Computed values

1. orthorhombic SrCdO2 (Cmmm): DFT-HSE06 calculated smallest direct gap 2.68 eV, mass per unit volume 6.43 g/cm^3, energy above the convex hull of competing phases 25 meV/atom